Calculated properties

orthorhombic RbNaPtS2 [Cmc21]; r2SCAN; energy above hull (E_hull): 32 meV/atom; cohesive energy per atom: 3.72 eV/atom; crystallographic density Dx: 5.10 g/cc; E_form (SOC): -1.022 eV/atom
orthorhombic IrAgZn6 [Pmm2]; r2SCAN; width of the hyperbolic frequency range: 0.00 eV; avg. Im ε_inter for λ from 800 to 2500 nm: 38
orthorhombic Sr2InZrS5 [Cmc21]; r2SCAN; abs(CQ) for Zr: 25.8 MHz; highest zero-field quadrupole resonance frequency of the Zr nuclei: 7.24 MHz
hexagonal Mn2Si [P-62m]; r2SCAN; average Bader volume per Mn atom: 11.7 Å^3; average Bader volume per Si atom: 15.6 Å^3